First-principles data

YPS (Pnma, #62) was studied in r2SCAN, where its heat of formation equals -1.80 eV per atom. Fe4O5 (Cmcm, #63) was studied in r2SCAN, where its heat of formation equals -1.50 eV per atom.